LDA predicts that TaPd (No. 221) has a unit cell volume (Z = 1) of 31.70 Å³.
rVV10 gives HfTa2TiSe8 (Cm) a volume of the unit cell of 562.3 Å³ and a number of formula units Z of 2.
r²SCAN gives TaCo3 (No. 194) a unit cell volume (8 atoms) of 93.37 Å³ and a volume per atom of 11.67 Å³.
MS2 gives AlB2-type ScB2 a conventional cell volume (Z = 1) of 29.88 Å³.
PET-OMAD-S (machine-learned potential) gives K4Li2AlGaP4 (No. 23) a unit-cell volume (24 atoms) of 541.6 Å³.
PBE+U gives RbAgCoO2 (No. 66) a volume of the conventional unit cell (40 atoms) of 670.4 Å³ and a volume per atom of 16.76 Å³.
r²SCAN gives Li6Ti2O7 (C2/c) a unit cell volume (60 atoms) of 539.4 Å³.
HSE06 gives Gd3CuO6 (No. 2) a volume of the unit cell (Z = 1) of 134.0 Å³.
MACE-MPA-0 (machine-learned potential) predicts that HfZr3Zn4 (Im-3m) has a conventional cell volume of 294.5 Å³ and a number of formula units Z of 2.
MACE-MPA-0+D3(BJ) (machine-learned potential) gives O1-NiO2 (No. 164) (remark: doubtful: it relaxed to a cell whose proportions differ from the given one's by over 8%) a volume of the unit cell (3 atoms) of 33.17 Å³ and a volume per atom of 11.06 Å³.
HISS gives Sr3BiBr3 (No. 221) a unit cell volume (7 atoms) of 271.3 Å³.
r²SCAN predicts that HfTa2N4 (No. 63) has a conventional cell volume of 310.5 Å³ and a number of atoms in the cell of 28.
PBEsol predicts that Nb2CN (No. 156) has a cell volume V of 53.37 Å³ and a number of atoms in the cell of 4.
r²SCAN gives SrLa2Ru (No. 164) a volume of the unit cell of 151.9 Å³, a number of atoms in the cell of 4 and a volume per atom of 37.97 Å³.
r²SCAN gives Cd4SSeTe2 (No. 160) a unit cell volume (hexagonal axes) of 745.2 Å³, a number of formula units Z of 3 and a volume per atom of 31.05 Å³.
PET-OMat-S (machine-learned potential) predicts that In2GaP2Bi (No. 8) has a unit cell volume (Z = 2) of 338.5 Å³.